First-principles data

a learned potential, harmonic, on a structure that the potential relaxed and DFT didn't run on lanthanum beryllium oxide (La2BeO4) (space group P21/c, monoclinic) finished: upper edge divided by lower edge of the lowest-frequency gap in the phonon spectrum computed with a machine-learning force field (1 without a gap) = 1.09, MLIP zero-point energy E_ZPE = 67.4 meV per atom, S_vib (298 K, MLIP) = 142.8 J/(mol K)
a learned potential, harmonic, on a structure that the potential relaxed and DFT didn't run on sodium calcium nitride (NaCa2N) (space group R-3m, rhombohedral) finished: upper edge divided by lower edge of the lowest-frequency gap in the phonon spectrum computed with a machine-learning force field (1 without a gap) = 1, MLIP zero-point energy E_ZPE = 39.3 meV per atom, S_vib (298 K, MLIP) = 120.0 J/(mol K)
a learned potential, harmonic, on a structure that the potential relaxed and DFT didn't run on CsClF (space group I4/mmm, tetragonal) finished: upper edge divided by lower edge of the lowest-frequency gap in the phonon spectrum computed with a machine-learning force field (1 without a gap) = 1.31, MLIP zero-point energy E_ZPE = 25.4 meV per atom, S_vib (298 K, MLIP) = 126.0 J/(mol K)
a learned potential, harmonic, on a structure that the potential relaxed and DFT didn't run on platinum bismuth antimonide (Pt2BiSb) (space group P-6m2, hexagonal) finished: upper edge divided by lower edge of the lowest-frequency gap in the phonon spectrum computed with a machine-learning force field (1 without a gap) = 1, MLIP zero-point energy E_ZPE = 18.4 meV per atom, S_vib (298 K, MLIP) = 185.2 J/(mol K)
a learned potential, harmonic, on a structure that the potential relaxed and DFT didn't run on rubidium copper carbide (Rb2CuC3) (space group R3m, rhombohedral) finished: upper edge divided by lower edge of the lowest-frequency gap in the phonon spectrum computed with a machine-learning force field (1 without a gap) = 1.5, MLIP zero-point energy E_ZPE = 61.8 meV per atom, S_vib (298 K, MLIP) = 210.0 J/(mol K)
PET-MAD, harmonic (on a structure that the potential relaxed and DFT didn't) run on Cs2Zn3N2S (space group Cc, monoclinic) finished: upper edge divided by lower edge of the lowest-frequency gap in the phonon spectrum computed with a machine-learning force field (1 without a gap) = 1.34, MLIP zero-point energy E_ZPE = 41.2 meV per atom, S_vib (298 K, MLIP) = 279.2 J/(mol K), harmonic heat capacity at 298 K by a learned potential = 174.4 J/(mol K)
a learned potential, harmonic, on a structure that the potential relaxed and DFT didn't run on Zr(SCN)2S (space group P-1, triclinic) finished: upper edge divided by lower edge of the lowest-frequency gap in the phonon spectrum computed with a machine-learning force field (1 without a gap) = 1.05, MLIP zero-point energy E_ZPE = 82.2 meV per atom, S_vib (298 K, MLIP) = 204.0 J/(mol K)
PET-OMAD, harmonic (on a structure that the potential relaxed and DFT didn't) run on Cu3SbTe4 (space group I-42m, tetragonal) finished: upper edge divided by lower edge of the lowest-frequency gap in the phonon spectrum computed with a machine-learning force field (1 without a gap) = 1, MLIP zero-point energy E_ZPE = 22.3 meV per atom, S_vib (298 K, MLIP) = 342.4 J/(mol K), harmonic heat capacity at 298 K by a learned potential = 192.8 J/(mol K)
PET-OMat, harmonic, on a structure that the potential relaxed and DFT didn't run on tantalum vanadium hydride (TaVH3) (space group P4/nmm, tetragonal), element: H finished: upper edge divided by lower edge of the lowest-frequency gap in the phonon spectrum computed with a machine-learning force field (1 without a gap) = 4.13, MLIP zero-point energy E_ZPE = 155.3 meV per atom, S_vib (298 K, MLIP) = 69.0 J/(mol K), H phonon band center (MLIP) = 1275 cm^-1, average H force constant (MLIP) = 97 N/m, single-axis rms vibrational amplitude of hydrogen at 0 K with a machine learning interatomic potential = 0.117 Å
a learned potential, harmonic, on a structure that the potential relaxed and DFT didn't run on K2BaGe2Te2O12 (space group P-3) finished: upper edge divided by lower edge of the lowest-frequency gap in the phonon spectrum computed with a machine-learning force field (1 without a gap) = 1.1, MLIP zero-point energy E_ZPE = 72.0 meV per atom, S_vib (298 K, MLIP) = 357 J/(mol K)
PET-OMAD, harmonic (on a structure that the potential relaxed and DFT didn't) run on strontium palladium arsenide (SrPd3As) (space group P4mm, tetragonal) finished: upper edge divided by lower edge of the lowest-frequency gap in the phonon spectrum computed with a machine-learning force field (1 without a gap) = 1.07, MLIP zero-point energy E_ZPE = 24.3 meV per atom, S_vib (298 K, MLIP) = 201.5 J/(mol K), harmonic heat capacity at 298 K by a learned potential = 120.0 J/(mol K)
a learned potential, harmonic, on a structure that the potential relaxed and DFT didn't run on copper platinum chloride (Cu2PtCl6) (space group C2/m, monoclinic) finished: upper edge divided by lower edge of the lowest-frequency gap in the phonon spectrum computed with a machine-learning force field (1 without a gap) = 1.11, MLIP zero-point energy E_ZPE = 35.0 meV per atom, S_vib (298 K, MLIP) = 306.9 J/(mol K)